Calculated properties

According to r2SCAN+rVV10, NaAuBr4 in P21/c has a calculated smallest direct gap including spin–orbit coupling (SOC) of 1.22 eV.
According to r2SCAN+rVV10, Na2TlCl3 in Pmc21 has a calculated smallest direct gap including spin–orbit coupling (SOC) of 3.71 eV.
According to r2SCAN+rVV10, Sr2Mg2Sb3 in C2/m has a calculated smallest direct gap including spin–orbit coupling (SOC) of 0.61 eV.
According to DFT-r2SCAN, K4SnAs2F14 in P-1 has a calculated smallest direct gap including spin–orbit coupling (SOC) of 5.38 eV.
At the r2SCAN+rVV10 level, Rb2LiSbS4 in Fddd shows a calculated smallest direct gap including spin–orbit coupling (SOC) of 2.44 eV.
At the DFT-r2SCAN level, Ra2InTaO6 in Fm-3m shows a calculated smallest direct gap including spin–orbit coupling (SOC) of 4.57 eV.
According to r2SCAN+rVV10, LiAcI4 in C2/m has a calculated smallest direct gap including spin–orbit coupling (SOC) of 2.78 eV.
According to r2SCAN+rVV10, TlBr2 in Pnna has a calculated smallest direct gap including spin–orbit coupling (SOC) of 1.71 eV.
According to r2SCAN+rVV10, RbGeSbS4 in P21/c has a calculated smallest direct gap including spin–orbit coupling (SOC) of 2.27 eV.
According to r2SCAN+rVV10, C18H15F4IrNO in P-1 has a calculated smallest direct gap including spin–orbit coupling (SOC) of 2.08 eV.